Calculated properties

r²SCAN+U+rVV10 gives K$_{2}$AgCu$_{2}$Cl$_{6}$ (C2/m, #12) a lightness (L*) of 34, a redness (a*) of -4, a b* of 9 and a chroma (C*$_{ab}$) of 10. r²SCAN+U predicts that Ag$_{2}$FeAlO$_{4}$ (P$\bar{3}$m1, #164) (at 300 K) has an ω at 50% κ$_{ph}$ accumulation (100 nm grains) of 126 1/cm and an ω at 90% κ$_{ph}$ accumulation (100 nm grains) of 332 1/cm. HSEsol gives GdPdBi (F$\bar{4}$3m, #216) a bulk modulus of 92 GPa. r2SCAN meta-GGA gives Cr$_{2}$Ni$_{9}$As (P$\bar{1}$, #2) an average Bader volume per Cr atom of 9.8 Å^3, an average Bader volume per Ni atom of 11.0 Å^3 and an average Bader volume per As atom of 14.4 Å^3. r2SCAN meta-GGA predicts that ZnGa$_{4}$Sn (P6/mmm, #191) has a reflectance at 450 nm of 89 %, a reflectance at 550 nm of 89 %, a reflectance at 633 nm of 91 % and a reflectance at 650 nm of 91 %. r2SCAN meta-GGA predicts that Sc3Mg2Ni2 (Cmmm) has a Weiss temperature of 80 K and a magnon bandwidth W of 183 meV. r2SCAN meta-GGA gives Cr2Se3 (R-3c) a net magnetization of 0.70 T. HSE06 hybrid DFT gives P vacancy in C2H10N2O6P2Zn2 (P21/c) a (-/2-) level relative to the valence band maximum of 4.05 eV, a (-/2-) level's depth below the conduction band minimum of 3.04 eV, a (2-/3-) level relative to the valence band maximum of 4.89 eV and a (2-/3-) level's depth below the conduction band minimum of 2.20 eV. r²SCAN+rVV10 with HSE06 band edges gives tetragonal AlInAs$_{2}$(100) [zincblende (110)] grown on orthorhombic SrV$_{2}$O$_{6}$(001) a valence band step from SrV$_{2}$O$_{6}$ to AlInAs$_{2}$ of 3.59 eV and a conduction band step from SrV$_{2}$O$_{6}$ to AlInAs$_{2}$ of 0.780 eV. r2SCAN meta-GGA gives Sr$_{6}$Pd$_{2}$Zn (P$\bar{3}$1m, #162) a lightness (L*) of 85, a redness (a*) of -5, a b* of 15 and a chroma (C*$_{ab}$) of 16. r2SCAN meta-GGA gives BaY2Ni4Ga2 (C2/m) a 11 component of the elastic stiffness tensor in Voigt notation of 108 GPa, a 12 component of the elastic stiffness tensor in Voigt notation of 55.8 GPa, a 13 component of the elastic stiffness tensor in Voigt notation of 58.0 GPa, a 22 component of the elastic stiffness tensor in Voigt notation of 153 GPa, a 23 component of the elastic stiffness tensor in Voigt notation of 70.7 GPa and a 33 component of the elastic stiffness tensor in Voigt notation of 131 GPa. r²SCAN+rVV10 gives cubic PdAs$_{2}$(100)/tetragonal Ti$_{4}$O$_{5}$(100) a work of separation of 2.10 J m-2, a minimum interfacial distance of 2.40 Å and a junction contact potential of 2.29 eV. r²SCAN+rVV10 predicts that a self-localized hole in CsTmS$_{2}$ (R$\bar{3}$m, #166) (remark: no self-trapped carrier was found) has an E$_{ST}$ of 0.00 eV. DFT-LDA predicts that PbO (P63mc) (remark: without LO-TO splitting) has a maximum zone-center phonon frequency (no LO-TO splitting) of 505 1/cm. r2SCAN meta-GGA predicts that Ca$_{2}$SiF$_{8}$ (C2/m, #12) has an average electron effective mass of 0.60 m_e. r²SCAN+rVV10 predicts that Ba2AtBr3 (P-4m2) has an average electron effective mass of 0.42 m_e.